Simulation summary

L12 Pt3Ni in No. 221 by r2SCAN meta-GGA -> number of electrons in occupied 3d states per Ni atom 8.7, centroid of the occupied Ni 3d PDOS (EF = 0) -2.02 eV, number of electrons in occupied 5d states per Pt atom 8.9, centroid of the occupied Pt 5d PDOS (EF = 0) -3.65 eV
tetragonal Ni2LaSb2 in No. 129 by r2SCAN meta-GGA -> number of electrons in occupied 5d states per La atom 2.3, centroid of the occupied La 5d PDOS (EF = 0) -2.75 eV, number of electrons in occupied 4f states per La atom 0.2, centroid of the occupied La 4f PDOS (EF = 0) -1.72 eV, number of electrons in occupied 3d states per Ni atom 9.0, centroid of the occupied Ni 3d PDOS (EF = 0) -1.89 eV
KInCl2F2 in P4/mmm by r2SCAN meta-GGA -> number of electrons in occupied 3p states per Cl atom 5.6, centre of gravity of the occupied Cl 3p states with respect to the top of the valence band -0.75 eV, number of electrons in occupied 2p states per F atom 5.6, centre of gravity of the occupied F 2p states with respect to the top of the valence band -2.61 eV
Ba3CaAu in Pm-3m by r2SCAN meta-GGA -> number of electrons in occupied 5p states per Ba atom 6.0, centroid of the occupied Ba 5p PDOS (EF = 0) -14.69 eV, number of electrons in occupied 5d states per Au atom 9.8, centroid of the occupied Au 5d PDOS (EF = 0) -5.17 eV
monoclinic WTa2Te6 in No. 12 by r2SCAN+rVV10 -> number of electrons in occupied 5p states per Te atom 4.2, centroid of the occupied Te 5p PDOS (EF = 0) -3.19 eV
orthorhombic CuRhSc3 in No. 63 by r2SCAN meta-GGA -> number of electrons in occupied 3d states per Sc atom 1.8, centroid of the occupied Sc 3d PDOS (EF = 0) -1.85 eV, number of electrons in occupied 4d states per Rh atom 8.4, centroid of the occupied Rh 4d PDOS (EF = 0) -2.90 eV, number of electrons in occupied 3d states per Cu atom 9.7, centroid of the occupied Cu 3d PDOS (EF = 0) -3.41 eV
orthorhombic NbO2F in No. 19 by r2SCAN meta-GGA -> number of electrons in occupied 4d states per Nb atom 2.4, centre of gravity of the occupied Nb 4d states with respect to the top of the valence band -3.40 eV, number of electrons in occupied 2p states per O atom 4.7, centre of gravity of the occupied O 2p states with respect to the top of the valence band -1.93 eV, number of electrons in occupied 2p states per F atom 5.6, centre of gravity of the occupied F 2p states with respect to the top of the valence band -3.20 eV
orthorhombic In2Pt3Rh in No. 26 by r2SCAN meta-GGA -> number of electrons in occupied 5p states per In atom 2.1, centroid of the occupied In 5p PDOS (EF = 0) -4.41 eV
orthorhombic MgCeTlS3 in No. 62 by r2SCAN+rVV10 -> number of electrons in occupied 3p states per S atom 4.9, centre of gravity of the occupied S 3p states with respect to the top of the valence band -3.10 eV
tetragonal Pd4TaTi in No. 123 by r2SCAN meta-GGA -> number of electrons in occupied 3d states per Ti atom 2.7, centroid of the occupied Ti 3d PDOS (EF = 0) -2.08 eV, number of electrons in occupied 5d states per Ta atom 3.7, centroid of the occupied Ta 5d PDOS (EF = 0) -3.17 eV, number of electrons in occupied 4d states per Pd atom 9.2, centroid of the occupied Pd 4d PDOS (EF = 0) -3.48 eV
monoclinic BeRaSiO4 in No. 8 by r2SCAN meta-GGA -> number of electrons in occupied 3p states per Si atom 1.0, centre of gravity of the occupied Si 3p states with respect to the top of the valence band -4.05 eV, number of electrons in occupied 2p states per O atom 5.2, centre of gravity of the occupied O 2p states with respect to the top of the valence band -2.39 eV
monoclinic Mg2Na3P5O16 in No. 13 by r2SCAN meta-GGA -> number of electrons in occupied 3p states per P atom 1.1, centre of gravity of the occupied P 3p states with respect to the top of the valence band -5.48 eV, number of electrons in occupied 2p states per O atom 5.1, centre of gravity of the occupied O 2p states with respect to the top of the valence band -2.91 eV
monoclinic EuNaP4O12 in No. 14 by r2SCAN meta-GGA -> number of electrons in occupied 2p states per O atom 5.0, centre of gravity of the occupied O 2p states with respect to the top of the valence band -2.71 eV
monoclinic AlBa2Ge in No. 11 by r2SCAN meta-GGA -> number of electrons in occupied 5p states per Ba atom 6.0, centroid of the occupied Ba 5p PDOS (EF = 0) -14.16 eV, number of electrons in occupied 3p states per Al atom 2.6, centroid of the occupied Al 3p PDOS (EF = 0) -1.92 eV, number of electrons in occupied 4s states per Ge atom 1.5, centroid of the occupied Ge 4s PDOS (EF = 0) -8.04 eV
hexagonal ordered Hf2Ge0.5Si0.5C in No. 187 by r2SCAN meta-GGA -> number of electrons in occupied 5d states per Hf atom 3.0, number of electrons in occupied 4s states per Ge atom 1.4, centroid of the occupied Ge 4s PDOS (EF = 0) -8.84 eV, number of electrons in occupied 4p states per Ge atom 2.8, centroid of the occupied Ge 4p PDOS (EF = 0) -3.05 eV, number of electrons in occupied 3p states per Si atom 2.8
monoclinic C2H14N2O16P4Sc2 in No. 13 by r2SCAN+rVV10 -> number of electrons in occupied 2p states per N atom 3.9, centre of gravity of the occupied N 2p states with respect to the top of the valence band -6.87 eV, number of electrons in occupied 1s states per H atom 0.5, centre of gravity of the occupied H 1s states with respect to the top of the valence band -6.19 eV, number of electrons in occupied 3d states per Sc atom 1.1, centre of gravity of the occupied Sc 3d states with respect to the top of the valence band -3.24 eV
monoclinic AgTlNaCl3 in No. 11 by r2SCAN+rVV10 -> number of electrons in occupied 6s states per Tl atom 1.9, centre of gravity of the occupied Tl 6s states with respect to the top of the valence band -3.07 eV, number of electrons in occupied 6p states per Tl atom 0.8, number of electrons in occupied 4d states per Ag atom 9.9, centre of gravity of the occupied Ag 4d states with respect to the top of the valence band -2.19 eV, number of electrons in occupied 3p states per Cl atom 5.6
cubic Cr2WTi in No. 225 by r2SCAN meta-GGA -> number of electrons in occupied 3d states per Ti atom 2.9, centroid of the occupied Ti 3d PDOS (EF = 0) -1.80 eV, number of electrons in occupied 5d states per W atom 5.0, centroid of the occupied W 5d PDOS (EF = 0) -2.48 eV, number of electrons in occupied 3d states per Cr atom 5.2, centroid of the occupied Cr 3d PDOS (EF = 0) -1.75 eV
orthorhombic NbHfGe in No. 62 by r2SCAN meta-GGA -> number of electrons in occupied 4p states per Ge atom 3.0, centroid of the occupied Ge 4p PDOS (EF = 0) -3.06 eV
orthorhombic YPoBr in No. 59 by r2SCAN+rVV10 -> number of electrons in occupied 4d states per Y atom 1.8, number of electrons in occupied 6p states per Po atom 4.5, centre of gravity of the occupied Po 6p states with respect to the top of the valence band -2.00 eV, number of electrons in occupied 4p states per Br atom 5.4, centre of gravity of the occupied Br 4p states with respect to the top of the valence band -3.72 eV
Ni5GeSb in P4/mmm by r2SCAN meta-GGA -> number of electrons in occupied 3d states per Ni atom 8.9, centroid of the occupied Ni 3d PDOS (EF = 0) -2.08 eV, number of electrons in occupied 4s states per Ge atom 1.4, centroid of the occupied Ge 4s PDOS (EF = 0) -10.09 eV, number of electrons in occupied 4p states per Ge atom 3.3, centroid of the occupied Ge 4p PDOS (EF = 0) -4.33 eV
KPb2MnBr8 in P2/m by r2SCAN+U+rVV10 -> number of electrons in occupied 3p states per K atom 6.0, centroid of the occupied K 3p PDOS (EF = 0) -12.01 eV, number of electrons in occupied 6s states per Pb atom 1.9, centroid of the occupied Pb 6s PDOS (EF = 0) -6.63 eV, number of electrons in occupied 6p states per Pb atom 1.4, number of electrons in occupied 3d states per Mn atom 5.2
tetragonal GaZrSc2 in No. 123 by r2SCAN meta-GGA -> number of electrons in occupied 4p states per Ga atom 2.7, centroid of the occupied Ga 4p PDOS (EF = 0) -2.14 eV
tetragonal CuFeMn2N in No. 123 by r2SCAN meta-GGA -> number of electrons in occupied 2p states per N atom 4.4, centroid of the occupied N 2p PDOS (EF = 0) -6.41 eV
monoclinic C8H4K2O4 in No. 14 by r2SCAN+rVV10 -> number of electrons in occupied 3p states per K atom 6.0, centre of gravity of the occupied K 3p states with respect to the top of the valence band -11.16 eV, number of electrons in occupied 1s states per H atom 0.7, centre of gravity of the occupied H 1s states with respect to the top of the valence band -5.31 eV, number of electrons in occupied 2p states per C atom 2.6, centre of gravity of the occupied C 2p states with respect to the top of the valence band -4.35 eV
C12H8Br2O2S in C2/c by r2SCAN+rVV10 -> number of electrons in occupied 2p states per C atom 2.8, centre of gravity of the occupied C 2p states with respect to the top of the valence band -4.51 eV, number of electrons in occupied 1s states per H atom 0.7, centre of gravity of the occupied H 1s states with respect to the top of the valence band -5.62 eV, number of electrons in occupied 2p states per O atom 4.8, centre of gravity of the occupied O 2p states with respect to the top of the valence band -3.05 eV
Ba3AuAl4 in Pmmn by r2SCAN meta-GGA -> number of electrons in occupied 5p states per Ba atom 6.0, centroid of the occupied Ba 5p PDOS (EF = 0) -14.07 eV, number of electrons in occupied 5d states per Au atom 9.7, centroid of the occupied Au 5d PDOS (EF = 0) -5.06 eV, number of electrons in occupied 3p states per Al atom 2.7, centroid of the occupied Al 3p PDOS (EF = 0) -1.93 eV
tetragonal BiLu2O2 in No. 139 by r2SCAN meta-GGA -> number of electrons in occupied 5d states per Lu atom 1.4, centroid of the occupied Lu 5d PDOS (EF = 0) -4.84 eV, number of electrons in occupied 4f states per Lu atom 14, centroid of the occupied Lu 4f PDOS (EF = 0) -4.91 eV, number of electrons in occupied 6s states per Bi atom 1.7, centroid of the occupied Bi 6s PDOS (EF = 0) -10.82 eV
orthorhombic ordered Zr1.5Ti0.5In in No. 65 by r2SCAN meta-GGA -> number of electrons in occupied 4d states per Zr atom 3.1, centroid of the occupied Zr 4d PDOS (EF = 0) -1.39 eV, number of electrons in occupied 3d states per Ti atom 2.8, centroid of the occupied Ti 3d PDOS (EF = 0) -1.08 eV, number of electrons in occupied 5s states per In atom 1.1, centroid of the occupied In 5s PDOS (EF = 0) -6.00 eV
α-Mg2C3 by r2SCAN meta-GGA -> number of electrons in occupied 2p states per C atom 3.7, centre of gravity of the occupied C 2p states with respect to the top of the valence band -4.33 eV
monoclinic SnKCsSe2S in No. 12 by r2SCAN+rVV10 -> number of electrons in occupied 5p states per Cs atom 6.0, centre of gravity of the occupied Cs 5p states with respect to the top of the valence band -7.60 eV, number of electrons in occupied 3p states per K atom 6.0, centre of gravity of the occupied K 3p states with respect to the top of the valence band -13.05 eV, number of electrons in occupied 5s states per Sn atom 1.2, centre of gravity of the occupied Sn 5s states with respect to the top of the valence band -7.76 eV
TlS2AtO8 in C2/m by r2SCAN meta-GGA -> number of electrons in occupied 6p states per At atom 3.2, centre of gravity of the occupied At 6p states with respect to the top of the valence band -2.74 eV, number of electrons in occupied 2p states per O atom 4.8, centre of gravity of the occupied O 2p states with respect to the top of the valence band -3.16 eV